Calculated properties

| formula | functional | remark | result |
|---|---|---|---|
| cubic NbN(100) grown on rhombohedral ZnPtF₆(112̄0) | r2SCAN+rVV10 | this method failed a lab check: work of separation | work of separation per unit area 3.00 J m-2 |
| orthorhombic ZrSi₂(010) grown on tetragonal AgAlSe₂(103) | r2SCAN+rVV10 | this method failed a lab check: work of separation | work of separation per unit area 1.73 J m-2 |
| Fm-3m PbSe(110) on Aea2 Si2CN4(100) | r2SCAN+rVV10 | - | work of separation per unit area 0.63 J m-2; closest atomic contact across the interface 2.32 Å; interfacial dipole energy -0.91 eV |
| cubic ScRh₃(110) grown on tetragonal InGaP₂(100) [zincblende (110)] | r2SCAN+rVV10 | this method failed a lab check: work of separation | work of separation per unit area 3.72 J m-2 |